r2SCAN+rVV10 gives NpHIBr [R3m, no. 160] an energy above hull of 0.0 meV/atom, a cohesive energy of 3.93 eV/atom, a density of 7.10 g/cm³ and a formation energy with spin-orbit coupling of -1.326 eV/atom.
r²SCAN predicts that Al<sub>2</sub>AuAgO<sub>4</sub> [P-6m2, no. 187] (temperature: 600 K) has a cubic forces at classical thermal displacements percent of harmonic of 20, a four phonon percent of heat carrying phonons scattering of 15 and a tunnelling percent of conductivity of 3.
r2SCAN shifted to the HSE06 gap predicts that NbCa<sub>2</sub>N<sub>3</sub> [C2/c, no. 15] has a refractive index at long wavelengths of 2.44, an electronic permittivity of 5.98, a refractive index at 589 nm of 2.64, a birefringence at long wavelengths of 0.209, a birefringence at 589 nm of 0.336 and an onset of direct absorption at 1 per μm of 2.58 eV.
HSE predicts that Au<sub>2</sub>Sr<sub>2</sub>Sb(100) surface [Immm, no. 71] (11.4 Å thick film) (remark: doubtful: it includes the strain energy of another functional's geometry) has a surface energy of 0.61 J/m².
r²SCAN predicts that TiErSi [P4/nmm, no. 129] has an electrons per atom (filled shells, Er 5d) of 2.1, a band centre from the Fermi level (filled shells, Er 5d) of -1.93 eV, an electrons per atom (filled shells, Ti 3d) of 2.9, a band centre from the Fermi level (filled shells, Ti 3d) of -1.39 eV, an electrons per atom (filled shells, Si 3p) of 3.3 and a band centre from the Fermi level (filled shells, Si 3p) of -2.41 eV.
r²SCAN predicts that non-crystalline 67.5GeO<sub>2</sub>–32.5Ta<sub>2</sub>O<sub>5</sub> (mol%) (remark: a learned potential made the glass) has a static dielectric constant of 11.084.
r²SCAN predicts that LaAu2InGe [P4/nmm] has a states at the Fermi level of 0.34 per eV per atom.
HSE06 + spin-orbit coupling gives conduction-band electrons in AlGa<sub>7</sub>Sb<sub>8</sub> [F-43m, no. 216] a highest power factor over relaxation time (300 K) of 9.3 ×10¹⁰ W/(m K² s), a highest power factor over relaxation time (600 K) of 35 ×10¹⁰ W/(m K² s) and a highest power factor over relaxation time (900 K) of 72 ×10¹⁰ W/(m K² s).
r²SCAN gives ZrNb2W [P4/mmm] a nearest neighbours (Nb–W) of 2.78 Å and a nearest neighbours (Zr–Nb) of 3.01 Å.
r²SCAN gives RuNi<sub>3</sub>La<sub>2</sub> [R-3m, no. 166] a quadrupole coupling size (Ni) of 13.2 MHz, a highest NQR line (Ni) of 6.71 MHz, a field gradient Vzz (Ru) of -10.1 ×10²¹ V/m², a field gradient's asymmetry (Ru) of 0.00, a quadrupole coupling size (Ru) of 113 MHz and a highest NQR line (Ru) of 33.8 MHz.
r²SCAN gives ScGa [Cmcm] a mean field temperature of 41 K, a Curie Weiss temperature of 41 K and a magnon bandwidth of 151 meV.
r²SCAN predicts that La2Zn5Si [Cmcm] has a states at the Fermi level per eV per atom of its element (La 5d) of 0.90, a states at the Fermi level per eV per atom of its element (La 4f) of 0.11, a states at the Fermi level per eV per atom of its element (Zn 3d) of 0.009 and a states at the Fermi level per eV per atom of its element (Si 3p) of 0.24.
r²SCAN predicts that PtHoAs [P6<sub>3</sub>/mmc, no. 194] (remark: metallic, and in good metals electrons carry most of the heat) has an electronic thermal conductivity by Wiedemann Franz at 300 K of 16 W/(m K), a bulk over shear modulus of 2.55, a longitudinal sound speed of 3.97 km/s, a transverse sound speed of 2.02 km/s, a mean sound speed of 2.26 km/s, a Debye temperature of 249 K and a minimum lattice thermal conductivity of 0.61 W/(m K).
optB88-vdW gives a Zr substitutional on Ta in TaSiC<sub>2</sub> [P-4m2, no. 115] (1-in-8 replacement) a density of states within about 0.4 eV of the Fermi level of 0.266 states/eV per atom.
HSE gives migration of the Ti interstitial in BeO (beryllium oxide) (wurtzite, doubly positive, unpaired electrons: 2) (remark: this method missed its lab check) a migration barrier (within the (0 0 1) plane) of 1.12 eV.
LAK predicts that LiN<sub>3</sub> (lithium azide) [C2/m, no. 12] has a calculated band gap of 4.30 eV.